First-principles data

Formula  Symmetry  Functional  Result
La2Mg3Ga2  C2/m  r2SCAN meta-GGA  absorptive part of the interband relative permittivity at 0.5 eV 57; absorptive part of the interband relative permittivity at 0.75 eV 41; absorptive part of the interband relative permittivity at 1 eV 32; absorptive part of the interband relative permittivity at 1.25 eV 28; absorptive part of the interband relative permittivity at 1.5 eV 27; absorptive part of the interband relative permittivity at 2 eV 24
Nb₃RuIr₂  No. 65  r2SCAN meta-GGA  absorptive part of the interband relative permittivity at 0.5 eV 62; absorptive part of the interband relative permittivity at 0.75 eV 27; absorptive part of the interband relative permittivity at 1 eV 13; absorptive part of the interband relative permittivity at 1.25 eV 8.8; absorptive part of the interband relative permittivity at 1.5 eV 9.1; absorptive part of the interband relative permittivity at 2 eV 30
RuIrTe6  P-1  r²SCAN+rVV10  absorptive part of the interband relative permittivity at 0.5 eV 25; absorptive part of the interband relative permittivity at 0.75 eV 28; absorptive part of the interband relative permittivity at 1 eV 22; absorptive part of the interband relative permittivity at 1.25 eV 21; absorptive part of the interband relative permittivity at 1.5 eV 21; absorptive part of the interband relative permittivity at 2 eV 18
Mg₂Pd₃In₃  No. 193  r2SCAN meta-GGA  absorptive part of the interband relative permittivity at 0.5 eV 65; absorptive part of the interband relative permittivity at 0.75 eV 46; absorptive part of the interband relative permittivity at 1 eV 40; absorptive part of the interband relative permittivity at 1.25 eV 36; absorptive part of the interband relative permittivity at 1.5 eV 37; absorptive part of the interband relative permittivity at 2 eV 25
YMg2Sn3  Cmmm  r2SCAN meta-GGA  absorptive part of the interband relative permittivity at 0.5 eV 97; absorptive part of the interband relative permittivity at 0.75 eV 54; absorptive part of the interband relative permittivity at 1 eV 40; absorptive part of the interband relative permittivity at 1.25 eV 31; absorptive part of the interband relative permittivity at 1.5 eV 24; absorptive part of the interband relative permittivity at 2 eV 17
SrMgRuGa₂  No. 123  r2SCAN meta-GGA  absorptive part of the interband relative permittivity at 3 eV 15; absorptive part of the interband relative permittivity at 5 eV 6.0
LaRh  P63/mmc  r2SCAN meta-GGA  absorptive part of the interband relative permittivity at 0.5 eV 35; absorptive part of the interband relative permittivity at 0.75 eV 26; absorptive part of the interband relative permittivity at 1 eV 17; absorptive part of the interband relative permittivity at 1.25 eV 18; absorptive part of the interband relative permittivity at 1.5 eV 18; absorptive part of the interband relative permittivity at 2 eV 16
ZnGa  No. 12  r2SCAN meta-GGA  absorptive part of the interband relative permittivity at 3 eV 11; absorptive part of the interband relative permittivity at 5 eV 2.1
MgZr₂Al  No. 123  r2SCAN meta-GGA  absorptive part of the interband relative permittivity at 0.5 eV 64; absorptive part of the interband relative permittivity at 0.75 eV 47; absorptive part of the interband relative permittivity at 1 eV 27; absorptive part of the interband relative permittivity at 1.25 eV 21; absorptive part of the interband relative permittivity at 1.5 eV 20; absorptive part of the interband relative permittivity at 2 eV 17
Mg₂PdAl₃  No. 194  r2SCAN meta-GGA  absorptive part of the interband relative permittivity at 3 eV 13; absorptive part of the interband relative permittivity at 5 eV 5.1
Ti₂CuAs₃  No. 115  r2SCAN meta-GGA  absorptive part of the interband relative permittivity at 0.5 eV 22; absorptive part of the interband relative permittivity at 0.75 eV 34; absorptive part of the interband relative permittivity at 1 eV 32; absorptive part of the interband relative permittivity at 1.25 eV 22; absorptive part of the interband relative permittivity at 1.5 eV 20; absorptive part of the interband relative permittivity at 2 eV 19
MgRuBi  No. 129  r2SCAN meta-GGA  absorptive part of the interband relative permittivity at 0.5 eV 6.0; absorptive part of the interband relative permittivity at 0.75 eV 6.8; absorptive part of the interband relative permittivity at 1 eV 10; absorptive part of the interband relative permittivity at 1.25 eV 14; absorptive part of the interband relative permittivity at 1.5 eV 12; absorptive part of the interband relative permittivity at 2 eV 13
Ta3RhPt2  P4/mmm  r2SCAN meta-GGA  absorptive part of the interband relative permittivity at 0.5 eV 54; absorptive part of the interband relative permittivity at 0.75 eV 33; absorptive part of the interband relative permittivity at 1 eV 28; absorptive part of the interband relative permittivity at 1.25 eV 28; absorptive part of the interband relative permittivity at 1.5 eV 27; absorptive part of the interband relative permittivity at 2 eV 30
TaMo₃  No. 65  r2SCAN meta-GGA  absorptive part of the interband relative permittivity at 0.5 eV 28; absorptive part of the interband relative permittivity at 0.75 eV 24; absorptive part of the interband relative permittivity at 1 eV 32; absorptive part of the interband relative permittivity at 1.25 eV 35; absorptive part of the interband relative permittivity at 1.5 eV 34; absorptive part of the interband relative permittivity at 2 eV 23
La2MgSn  P4/mmm  r2SCAN meta-GGA  absorptive part of the interband relative permittivity at 0.5 eV 48; absorptive part of the interband relative permittivity at 0.75 eV 42; absorptive part of the interband relative permittivity at 1 eV 31; absorptive part of the interband relative permittivity at 1.25 eV 26; absorptive part of the interband relative permittivity at 1.5 eV 25; absorptive part of the interband relative permittivity at 2 eV 19
VCo₆Ga  No. 123  r2SCAN meta-GGA  absorptive part of the interband relative permittivity at 0.5 eV 60; absorptive part of the interband relative permittivity at 0.75 eV 55; absorptive part of the interband relative permittivity at 1 eV 65; absorptive part of the interband relative permittivity at 1.25 eV 47; absorptive part of the interband relative permittivity at 1.5 eV 42; absorptive part of the interband relative permittivity at 2 eV 36